crystal; symmetry; theory; bulk elastic modulus [GPa]
tetragonal KTbTe₄; P4/nbm; r2SCAN meta-GGA; 29